Simulation summary

Formula; Space group; Case; Theory; Strain energy [meV per atom]; Uniaxial stress σ (positive in tension) [GPa]
tetragonal HgCuAgGeTe4; #82; under uniaxial strain of +0.8% in the [110] direction; r2SCAN; 0.250; 0.365